{"formula": "2H-BaCoO3", "sg": "P63/mmc", "xc": "r²SCAN+U", "remark": "has imaginary modes", "softest phonon mode frequency (negative if unstable) [cm-1]": -213, "highest lattice vibrational frequency [cm-1]": 682, "zone-center wavenumber νLO of the highest longitudinal mode [cm-1]": 675}
{"formula": "CaBiO(CO3)F", "sg": "Pcca", "xc": "r²SCAN", "remark": "has imaginary modes", "softest phonon mode frequency (negative if unstable) [cm-1]": -50, "highest lattice vibrational frequency [cm-1]": 1541, "zone-center wavenumber νLO of the highest longitudinal mode [cm-1]": 1539}
{"formula": "Cs2Rb3InBr6", "sg": "C2/m", "xc": "r²SCAN+rVV10", "remark": "has imaginary modes", "softest phonon mode frequency (negative if unstable) [cm-1]": -26, "highest lattice vibrational frequency [cm-1]": 127, "zone-center wavenumber νLO of the highest longitudinal mode [cm-1]": 127}
{"formula": "BaZnF₅", "sg": "#71", "xc": "r²SCAN", "remark": "has imaginary modes", "softest phonon mode frequency (negative if unstable) [cm-1]": -80}
{"formula": "β-Zn₂V₂O₇", "sg": "#12", "xc": "r²SCAN", "remark": "has imaginary modes", "softest phonon mode frequency (negative if unstable) [cm-1]": -75, "highest lattice vibrational frequency [cm-1]": 1009, "zone-center wavenumber νLO of the highest longitudinal mode [cm-1]": 1009}
{"formula": "In₂GeTe₄", "sg": "#82", "xc": "r²SCAN+rVV10", "remark": "has imaginary modes", "softest phonon mode frequency (negative if unstable) [cm-1]": -28, "highest lattice vibrational frequency [cm-1]": 180, "zone-center wavenumber νLO of the highest longitudinal mode [cm-1]": 177}
{"formula": "Bi₂WO₆", "sg": "#12", "xc": "r²SCAN", "remark": "has imaginary modes", "softest phonon mode frequency (negative if unstable) [cm-1]": -159, "highest lattice vibrational frequency [cm-1]": 976, "zone-center wavenumber νLO of the highest longitudinal mode [cm-1]": 918}
{"formula": "LaBi₅O₉", "sg": "#8", "xc": "r²SCAN+rVV10", "remark": "has imaginary modes", "softest phonon mode frequency (negative if unstable) [cm-1]": -129, "highest lattice vibrational frequency [cm-1]": 625, "zone-center wavenumber νLO of the highest longitudinal mode [cm-1]": 625}
{"formula": "Ag₂ZnP₂O₇", "sg": "#136", "xc": "r²SCAN", "remark": "has imaginary modes", "softest phonon mode frequency (negative if unstable) [cm-1]": -96, "highest lattice vibrational frequency [cm-1]": 1209}